Calculated properties

Ti<sub>4</sub>Cr<sub>2</sub>Ba<sub>2</sub>O<sub>13</sub> (C2/m, #12) by r2SCAN+U => volume of the conventional unit cell (42 atoms) 528.8 Å³
Al<sub>12</sub>Pt<sub>3</sub>Co (P4/mmm, #123) by MS1 => volume of the conventional unit cell (Z = 1) 232.0 Å³, volume per atom 14.50 Å³
ordered Ge<sub>0.25</sub>Si<sub>0.75</sub> (Fmm2, #42) by DFT-LDA => volume of the conventional unit cell 339.3 Å³, number of atoms in the cell 16, volume per atom 21.20 Å³
fluorite-type MgF2 (Fm-3m) by r2SCAN meta-GGA => volume of the conventional unit cell (Z = 4) 118.2 Å³
Sn2P2S6 (Pc) by B3LYP (remark: it relaxed far from the starting structure) => volume of the conventional unit cell (20 atoms) 907.6 Å³, volume per atom 45.38 Å³
ZnLiRbS<sub>2</sub> (F222, #22) by r2SCAN meta-GGA => volume of the conventional unit cell 431.4 Å³, number of atoms in the cell 20
AuNiMg<sub>2</sub> (Fm-3m, #225) by r2SCAN meta-GGA => volume of the conventional unit cell (16 atoms) 249.3 Å³
Co2ZrSi2 (I4/mmm) by MACE-MPA-0 (machine-learned potential) => volume of the conventional unit cell (Z = 2) 135.8 Å³
CSi<sub>3</sub> (Cmme, #67) by DFT (PBEsol) => volume of the conventional unit cell (Z = 4) 259.9 Å³
NiPt<sub>2</sub>Si<sub>6</sub> (Immm, #71) by DFT (PBEsol) => volume of the conventional unit cell (18 atoms) 269.1 Å³, volume per atom 14.95 Å³
Zn<sub>2</sub>Pt<sub>4</sub>Sc<sub>3</sub> (C2/m, #12) by r2SCAN meta-GGA => volume of the conventional unit cell (Z = 2) 304.7 Å³, volume per atom 16.93 Å³
In<sub>2</sub>AgAu<sub>8</sub> (Immm, #71) by r2SCAN meta-GGA => volume of the conventional unit cell (22 atoms) 417.2 Å³, volume per atom 18.96 Å³